Computed values

formula; space group; case; method; d_max from Si to its first coordination shell [Å]; ε_⊥ (normal to the (001) plane) [%]
CoPdNi2Si4; Pm; +1.5% biaxial strain in the (001) plane; r²SCAN; 2.811; -1.312